With r²SCAN, we obtain for MnRh3Ga2 in P-3m1 an energy above hull of 0.0 meV/atom, a cohesive energy of 4.93 eV/atom, a states at Fermi level of 0.21 per eV per atom, an unenhanced Sommerfeld coefficient of 2.94 mJ/(mol K²) and a density of 10.21 g/cm³.
With PBEsol+DMFT, we obtain for Y2CoSi2 in C2/m an electronic heat capacity coefficient γ of 14.770 mJ/(mol K²).
Calculations on Ni2S3 in R-3m (at 4.5 GPa) with PBEsol+DMFT yield an electronic heat capacity coefficient γ of 5.240 mJ/(mol K²).
Calculations on Tl2GaF8 in C2/m with r²SCAN yield an energy above hull of 66 meV/atom, a cohesive energy of 3.55 eV/atom, a states at Fermi level of 0.11 per eV per atom, an unenhanced Sommerfeld coefficient of 2.8 mJ/(mol K²), a density of 7.13 g/cm³ and a formation energy with spin-orbit coupling of -2.249 eV/atom.
With r2SCAN+U, we obtain for Ag4FeF8 in C2/m an energy above hull of 81 meV/atom, a states at Fermi level of 0.20 per eV per atom, an unenhanced Sommerfeld coefficient of 6.2 mJ/(mol K²) and a density of 4.95 g/cm³.
With PBEsol+DMFT, we obtain for TiPb2S3Se3 in No. 156 an electronic heat capacity coefficient γ of 2.430 mJ/(mol K²).
Calculations on inverse spinel Co2CuO4 in No. 74 with r2SCAN+U yield a states at Fermi level of 0.011 per eV per atom, an unenhanced Sommerfeld coefficient of 0.21 mJ/(mol K²) and a density of 5.95 g/cm³.
Calculations on Sc5Zr3N8 in R-3m (element: N) with r2SCAN, harmonic yield a ratio of the lowest phonon gap's upper edge to its lower (1 if there is no gap) by r2SCAN of 1.11, a zero-point energy by r2SCAN of 68.5 meV per atom, a vibrational entropy at 298 K by r2SCAN of 256 J/(mol K), a mean frequency of N's vibrations by r2SCAN of 484 cm⁻¹, a mean force constant of N by r2SCAN of 196 N/m and a root-mean-square displacement of N along one axis at 0 K by r2SCAN of 0.0509 Å.